DFT results

cesium potassium indium oxide (CsKIn<sub>2</sub>O<sub>2</sub>) [Cm] / DFT (r2SCAN) / mean K-site bond distance (CN = 3): 2.875 angstrom